Calculated properties

1. fergusonite LuNbO4 (C2/c): PET-OMat-S (machine-learned potential) cell volume V (24 atoms) 290.7 Å³